First-principles data

Task: estimate the a photodiode's simulation (drift-diffusion, with HSE06's gap and carriers and r²SCAN+rVV10's spectrum) result for the potassium lithium sulfide KLiS (space group P4/nmm, no. 129) (remark: for evenly absorbed light, since the calculation absorbs none).
Answer: photodiode cut-off frequency 1.475 GHz and J_sat 334.4 A/cm²